Calculated properties

With PBEsol, with HSE06's band energies, we obtain for As2O6Sr in P-31m, no. 162 a percentage of n-type resistivity due to acoustic-phonon scattering, rounded to the nearest 5% of 0.00 %, an electron momentum scattering time of 17 fs, an electron mobility μe along the most favorable axis, from full electron–phonon matrix elements of 75 cm² V⁻¹ s⁻¹, a magnitude of the thermoelectric power α for electron doping of 10¹⁸ cm⁻³ within that model of 350 uV/K, a HSE06 electron DOS effective mass of 0.46 m_0 and an ab-plane electron mobility μe for tetragonal, trigonal or hexagonal symmetry of 75 cm² V⁻¹ s⁻¹.
Calculations on CaIn2P2 in P63/mmc, no. 194 with PBEsol, with HSE06's band energies yield a percentage of n-type resistivity due to acoustic-phonon scattering, rounded to the nearest 5% of 5 %, an electron momentum scattering time of 58 fs, an electron mobility μe along the most favorable axis, from full electron–phonon matrix elements of 400 cm² V⁻¹ s⁻¹, a magnitude of the thermoelectric power α for electron doping of 10¹⁸ cm⁻³ within that model of 370 uV/K, a HSE06 electron DOS effective mass of 0.56 m_0 and a relative contribution of acoustic modes to the resistivity of holes, to the nearest 5% of 5 %.
With PBEsol, with HSE06's band energies, we obtain for ordered Mg0.5Zn0.5Se in P-4m2, no. 115 (carriers: electrons) a percentage of n-type resistivity due to acoustic-phonon scattering, rounded to the nearest 5% of 0.00 % and a HSE06 electron DOS effective mass of 0.17 m_0.